According to PET-OMAD-S (machine-learned potential), Ti2InSi (space group P4/mmm) has a conventional cell volume (4 atoms) of 64.86 Å³. At the PET-OMat-S+D3(BJ) (machine-learned potential) level, Sn4SiC4Ge (space group I-4) shows a cell volume V of 330.2 Å³ and a number of atoms in the cell of 20. At the r²SCAN level, Lu3RhNi2 (space group P4/mmm) shows a unit cell volume of 107.3 Å³, a number of formula units Z of 1 and a volume per atom of 17.88 Å³. According to GGA-PBEsol, InBr (space group Pm-3m) has a conventional cell volume (Z = 1) of 58.29 Å³. According to GGA-PBEsol, Sn2GeC (space group I-42d) has a unit cell volume (Z = 4) of 341.4 Å³ and a volume per atom of 21.34 Å³. At the GFN1-xTB (tight binding) level, CoNi3Si8 (space group Pm-3m) shows a unit-cell volume of 174.2 Å³ and a number of atoms in the cell of 12. At the r²SCAN level, Sn2Zn2Se3Te (space group C2) (remark: doubtful: it relaxed to a cell whose proportions differ from the given one's by over 8%) shows a unit-cell volume of 444.9 Å³ and a number of atoms in the cell of 16. According to MACE-MPA-0 (machine-learned potential), hexagonal TaSi2 has a unit-cell volume of 130.2 Å³ and a number of formula units Z of 3. At the r2SCAN+U+rVV10 level, Ba11Ti8O26(O2) (space group Pmmm) shows a unit cell volume (Z = 1) of 674.9 Å³ and a volume per atom of 14.36 Å³. At the WC level, B2 FeSi shows a unit-cell volume (Z = 1) of 20.62 Å³. At the r2SCAN+rVV10 level, GdBi11Ge12Te36 (space group P321) shows a cell volume (Z = 1) of 2046 Å³. At the HSE level, MgBi4O8 (space group P-1) shows a cell volume (Z = 1) of 198.4 Å³. According to r2SCAN+U, YMg7Ni16O32 (space group I-42m) has a cell volume (Z = 2) of 1140 Å³ and a volume per atom of 10.18 Å³. At the r²SCAN level, Cu2Se (space group P43212) shows a cell volume V (Z = 4) of 196.2 Å³. According to r²SCAN, TiCuAl4 (space group Amm2) has a unit cell volume of 177.9 Å³ and a number of formula units Z of 2. At the PET-OMat-S (machine-learned potential) level, Zr4CN3 (space group P-3m1) shows a cell volume (Z = 1) of 99.15 Å³.